Computed values

Formula  Symmetry  Functional  Remark  Schottky barrier for electrons against Al(001) by r2SCAN with HSE06's edges [eV]  Schottky barrier for holes against Al(001) by r2SCAN with HSE06's edges [eV]
ErYAl₂O₆  Pmc2₁  r²SCAN with HSE06's edges  4f levels left out  3.32  4.20